DFT results

According to HISS, C18H8N4Te2 in C2/m (-2% biaxial strain in the (001) plane) has a calculated band gap of 0.0 eV. According to HSEsol, trigonal ordered Ge0.75Sn0.25 in #156 has a calculated band gap of 0.0 eV. At the HSE06 level, orthorhombic PaNa2Br6 in #58 shows a calculated band gap of 3.4 eV. At the GW (G₀W₀@r2SCAN) level, SrAl2Se2S2 in Cccm shows a calculated band gap of 5.1 eV. At the HSE06 level, nine-layer rhombohedral barium ruthenate shows a calculated band gap of 1.4 eV. According to r2SCAN, monoclinic BeY6Se5 in #12 has a calculated band gap of 0.0 eV. At the HSE06 level, a (110) film of Sc2PtPd (about 9 Å thick, with Ni for the outermost Pd) shows a calculated band gap of 0.0 eV. According to r2SCAN, cubic GaInAg in #216 has a calculated band gap of 0.0 eV. According to HSE06+D3, rhombohedral BiAsTeSe2 in #160 has a calculated band gap of 0.4 eV. According to HSE06, orthorhombic Al2YLa in #38 (in the LaYGa2 lattice) has a calculated band gap of 0.0 eV. At the HSE06 level, hexagonal VMgN2 in #194 (in the MgMoN2 lattice) (remark: doubtful) shows a calculated band gap of 0.4 eV. According to HSE06, orthorhombic ordered Rb0.75Na0.25Pb in #63 has a calculated band gap of 0.5 eV. According to HSE06, delafossite LaCuO2 in R-3m (+1.2% biaxial strain in the (0001) plane) has a calculated band gap of 3.8 eV. At the HSE06 level, tetragonal NiCoPt6Fe4 in #123 (P = 4 GPa) shows a calculated band gap of 0.0 eV. At the HSE06 level, triclinic K2Ba7O16 in #2 shows a calculated band gap of 3.7 eV. At the HSE06 level, orthorhombic WTh3N6 in #36 shows a calculated band gap of 3.2 eV. According to rVV10, Rb2PbCd2Se4 in C2/m has a calculated band gap of 1.0 eV. At the PBEsol level, monoclinic VZr2HfN4 in #5 shows a calculated band gap of 0.0 eV. According to HSE06, BaVF6 in R-3 has a calculated band gap of 3.2 eV. According to GW (G₀W₀@PBEsol), hexagonal CuCsTe in #187 has a calculated band gap of 1.3 eV. According to HSE06, Fe2PuCl8 in C2/m has a calculated band gap of 0.6 eV. According to r2SCAN+rVV10, TiGeO4 in P-421m has a calculated band gap of 1.9 eV. According to r2SCAN, rhombohedral YCaSeS in #160 has a calculated band gap of 0.0 eV. According to r2SCAN, orthorhombic Be2Na2Si3O9 in #62 has a calculated band gap of 5.3 eV. According to r2SCAN, tetragonal Mn7VC2 in #123 has a calculated band gap of 0.0 eV. According to r2SCAN, orthorhombic In3C2F in #62 has a calculated band gap of 0.0 eV. At the r2SCAN level, rhombohedral ScMg3Cs2F12 in #166 shows a calculated band gap of 0.0 eV. At the HSE06 level, orthorhombic Zr2ScYN4 in #74 shows a calculated band gap of 0.0 eV. According to HSE06, rhombohedral HfDy3Rb3Se8 in #166 (remark: 4f levels left out) has a calculated band gap of 2.3 eV. According to r2SCAN+rVV10, monoclinic Ca2SrBa3Te6 in #12 has a calculated band gap of 1.8 eV. According to HSE06, Mg2ZnO3 in Immm has a calculated band gap of 4.8 eV. At the r2SCAN level, tetragonal ordered SrIn0.2Ga0.8 in #123 shows a calculated band gap of 0.0 eV.